DFT results

Formula, Symmetry, Functional, Result
PtTeSe on Mo0.25W0.75S2, -, r²SCAN+rVV10 with HSE06 band edges, electron barrier from the lower sheet into the upper -0.585 eV
CaRh2IrGa4, R-3m, r2SCAN, mean Bader basin volume (Ca) 14.6 Å³; mean Bader basin volume (Rh) 20.5 Å³; mean Bader basin volume (Ir) 18.2 Å³; mean Bader basin volume (Ga) 15.4 Å³
La5Ir2Pt2, Cmce, r2SCAN, mean energy of a set of vacancies 0.91 eV
Mn3CrAl2B4, Cm, PBEsol, mean distance from Mn to its 6 nearest neighbours 2.139 Å; mean distance from Cr to its 6 nearest neighbours 2.131 Å